First-principles data

- wolframite-type GaTaO4 in P2/c: r2SCAN d_min(Ga–first shell) 1.952 Å, maximum first-shell Ga–neighbour separation r_max 2.042 Å